CoGa$_3$Y$_2$ (Cm) by PET-OMat-S (machine-learned potential) -> cell volume (Z = 2) 231.9 Å³
Cs$_2$Te$_3$Zr (Cmcm) by HSEsol -> cell volume (24 atoms) 1055 Å³
Bi$_2$S$_3$ (R$\bar{3}$c) by r2SCAN+rVV10 -> cell volume (hexagonal axes) 821.4 Å³, number of formula units Z 6
monazite-type O$_4$PY by DFT-r2SCAN -> cell volume 272.4 Å³, number of formula units Z 4
Se$_5$V$_2$ (I4/mmm) by PET-OMAD-S (machine-learned potential) -> cell volume (Z = 2) 464.3 Å³, volume per atom 33.17 Å³
orthorhombic BeN$_2$Si by RPBE -> cell volume 138.2 Å³, number of atoms in the cell 16
AgPd$_3$Sb (P2$_1$/m) by DFT-r2SCAN -> cell volume (Z = 2) 166.0 Å³
ScTa (P$\bar{3}$m1) by DFT-r2SCAN -> cell volume 82.47 Å³, number of formula units Z 2
Tl2YSbS4 (R-3m) by DFT-r2SCAN -> cell volume (hexagonal axes) 627.4 Å³, number of formula units Z 3, volume per atom 26.14 Å³
ScAlO3 (R3c) by DFT-r2SCAN -> cell volume (hexagonal axes, Z = 6) 293.2 Å³, volume per atom 9.773 Å³
AsSc$_3$Se$_2$ (Immm) by DFT-r2SCAN -> cell volume (Z = 2) 245.5 Å³
PtTiZn (P$\bar{6}$2m) by DFT-r2SCAN -> cell volume (Z = 3) 134.8 Å³, volume per atom 14.98 Å³